First-principles data

Calculations on Bi2MoO6(110) [Pca2_1] with a Sc2C(0001) [P-3m1] overlayer with r²SCAN+rVV10 yield a shortest distance across of 2.02 Å and an interface dipole of 0.23 eV.